Calculated properties

| Compound | Symmetry | Method | Result | lab value |
|---|---|---|---|---|
| Cu(IO3)2·2H2O | P2_1/c | r²SCAN+rVV10 | shear modulus 23.0 GPa; Young's modulus 56.8 GPa; Poisson ratio 0.23; density 4.42 g/cm³; hydrostatic bulk modulus 33.1 GPa; universal anisotropy index 1.5 | - |
| ZnSnO2 | Pnnm | r²SCAN+rVV10 | shear modulus 23 GPa; Young's modulus 58 GPa | - |
| BaSr6Zn2 | C2/m | r2SCAN meta-GGA | shear modulus 9.8 GPa; Young's modulus 23.9 GPa; Poisson ratio 0.23; density 3.27 g/cm³; hydrostatic bulk modulus 14.5 GPa; universal anisotropy index 0.28 | - |
| Zn4(P2S6)3 | C2/m | r²SCAN+rVV10 | shear modulus 9.1 GPa; Young's modulus 23.6 GPa; Poisson ratio 0.30; density 2.72 g/cm³; hydrostatic bulk modulus 17.9 GPa; universal anisotropy index 7.2 | - |
| Li(O2)4 | R-3m | r2SCAN meta-GGA | shear modulus 11.2 GPa; Young's modulus 28.2 GPa; Poisson ratio 0.26; density 2.05 g/cm³; hydrostatic bulk modulus 19.1 GPa; universal anisotropy index 0.38 | - |
| Mn2Rh5SiB2 | P4/mbm | r2SCAN meta-GGA | shear modulus 108 GPa; Young's modulus 281 GPa; Poisson ratio 0.30; density 9.17 g/cm³; hydrostatic bulk modulus 233 GPa; universal anisotropy index 0.10 | - |
| Ba6Ni5O15 | R32 | r2SCAN meta-GGA | shear modulus 51 GPa; Young's modulus 132 GPa | - |
| Pb3P4O13 | P-1 | r2SCAN meta-GGA | shear modulus 26.5 GPa; Young's modulus 69.2 GPa; Poisson ratio 0.30; density 5.70 g/cm³; hydrostatic bulk modulus 57.7 GPa; universal anisotropy index 0.92 | - |
| Ru2ZnP | Cmcm | r2SCAN meta-GGA | shear modulus 79.6 GPa; Young's modulus 212 GPa; Poisson ratio 0.33; density 9.18 g/cm³; hydrostatic bulk modulus 205 GPa; universal anisotropy index 0.62 | - |
| Ti3O | Cmmm | r2SCAN meta-GGA | shear modulus 102 GPa; Young's modulus 251 GPa; Poisson ratio 0.23; density 4.96 g/cm³; hydrostatic bulk modulus 155 GPa; universal anisotropy index 0.28 | - |
| CdBr2 | P63mc | r²SCAN+rVV10 | shear modulus 10.4 GPa; Young's modulus 26.8 GPa; Poisson ratio 0.29; density 5.24 g/cm³; hydrostatic bulk modulus 19.3 GPa; universal anisotropy index 1.4 | CdBr2 (C19, R-3m): density = 5.192 g/cm³ |
| Cs2Ge2O3 | I213 | r²SCAN+rVV10 | shear modulus 19 GPa; Young's modulus 49 GPa | - |
| Sr3Pd2Sn7 | Cmmm | r2SCAN meta-GGA | shear modulus 25.2 GPa; Young's modulus 65.7 GPa; Poisson ratio 0.30; density 6.68 g/cm³; hydrostatic bulk modulus 55.2 GPa; universal anisotropy index 0.11 | - |
| SrLaPd4In2 | P-6m2 | r2SCAN meta-GGA | shear modulus 28.0 GPa; Young's modulus 73.4 GPa; Poisson ratio 0.31; density 8.03 g/cm³; hydrostatic bulk modulus 59.9 GPa; universal anisotropy index 0.36 | - |
| Fe3TeO8 | P2 | r²SCAN+U | shear modulus 78.2 GPa; Young's modulus 206 GPa; Poisson ratio 0.32; density 5.62 g/cm³; hydrostatic bulk modulus 191 GPa; universal anisotropy index 0.82 | - |
| BaMg4Ge2 | P4_2/mnm | r2SCAN meta-GGA | shear modulus 31.2 GPa; Young's modulus 76.4 GPa; Poisson ratio 0.23; density 3.72 g/cm³; hydrostatic bulk modulus 46.3 GPa; universal anisotropy index 0.07 | - |
| Li5Fe4Co2As6 | P2 | r2SCAN meta-GGA | shear modulus 29 GPa; Young's modulus 70 GPa | - |
| RhPdPt | P3m1 | r2SCAN meta-GGA | shear modulus 87.8 GPa; Young's modulus 230 GPa; Poisson ratio 0.31; density 15.2 g/cm³; hydrostatic bulk modulus 204 GPa; universal anisotropy index 0.68 | - |
| LiGaGe2Si5As2 | P2_1/m | r²SCAN+rVV10 | shear modulus 37 GPa; Young's modulus 92 GPa | - |
| K2Co(SO4)2·6H2O | P21/c | r²SCAN+U | shear modulus 11.4 GPa; Young's modulus 30.1 GPa; Poisson ratio 0.32; density 2.23 g/cm³; hydrostatic bulk modulus 27.8 GPa; universal anisotropy index 0.38 | density = 2.22 g/cm³ (monoclinic, 298 K) |
| antiperovskite La3AlN | Pm-3m | r2SCAN meta-GGA | shear modulus 45 GPa; Young's modulus 112 GPa | - |
| NiPtTeO6 | P4_2nm | r²SCAN+U | shear modulus 81.0 GPa; Young's modulus 216 GPa; Poisson ratio 0.33; density 8.13 g/cm³; hydrostatic bulk modulus 210 GPa; universal anisotropy index 6.1 | - |
| alpha-ZnP2O6 | C2/c | r2SCAN meta-GGA | shear modulus 45.4 GPa; Young's modulus 116 GPa; Poisson ratio 0.28; density 3.63 g/cm³; hydrostatic bulk modulus 84.0 GPa; universal anisotropy index 0.81 | ZnP2O6 (amorphous): density = 2.88 g/cm³ (melt-quenched glass) |
| Sr2PdPt3Si4 | P-4m2 | r2SCAN meta-GGA | shear modulus 47.1 GPa; Young's modulus 125 GPa; Poisson ratio 0.33; density 8.87 g/cm³; hydrostatic bulk modulus 122 GPa; universal anisotropy index 0.88 | - |